First-principles data

compound & space group & functional & exfoliation energy per unit area [meV Å⁻²] \\
\hline
VS2 & P63/mmc, hexagonal & r2SCAN+rVV10 & 22.11 \\